DFT results

* scandium monobromide in R-3m, no. 166: r²SCAN+D4 volume of the conventional unit cell (hexagonal axes) 312.7 Å³, number of formula units Z 6
* W2Co2BAs in Pmn21, no. 31: PBEsol volume of the conventional unit cell 139.5 Å³, number of formula units Z 2
* Hf3S2SeTe3 in R3: rVV10 volume of the conventional unit cell (hexagonal axes) 744.0 Å³, number of atoms in the cell 27
* LiCa4P3N6 in Im-3m: HSE06 volume of the conventional unit cell 417.2 Å³, number of atoms in the cell 28
* Ta4CuAgAl6 in C2/m, no. 12: PBEsol volume of the conventional unit cell (24 atoms) 376.6 Å³
* disilicon dinitride oxide in Cmc21, no. 36: MS0 volume of the conventional unit cell (Z = 4) 237.9 Å³
* AuPbO2 in P63/mmc, no. 194: MACE-MPA-0 (machine-learned potential) volume of the conventional unit cell (8 atoms) 151.4 Å³, volume per atom 18.93 Å³
* Mg2CdMoO6 in R3: r2SCAN volume of the conventional unit cell (hexagonal axes, 30 atoms) 339.3 Å³
* Pt in Fm-3m: PBEsol volume of the conventional unit cell (4 atoms) 60.21 Å³
* cubic perovskite lead metastannate in Pm-3m, no. 221: PBEsol volume of the conventional unit cell 67.69 Å³, number of formula units Z 1
* Pt2Cu3Al5 in P4/mmm, no. 123: r2SCAN volume of the conventional unit cell 135.9 Å³, number of atoms in the cell 10
* stibnite (antimony sulfide): LDA volume of the conventional unit cell 457.2 Å³, number of formula units Z 4, volume per atom 22.86 Å³
* BaEr2ZnO5 in Pnma, no. 62: B3LYP volume of the conventional unit cell 501.8 Å³, number of formula units Z 4
* EuRu2CP in Cmcm, no. 63: PBE+U volume of the conventional unit cell 308.0 Å³, number of formula units Z 4
* Pb4CdSnSe6 in P-3m1, no. 164: N12 volume of the conventional unit cell (12 atoms) 329.7 Å³
* NiPd2Sb6 in P-31m, no. 162: r2SCAN volume of the conventional unit cell (9 atoms) 208.5 Å³, volume per atom 23.17 Å³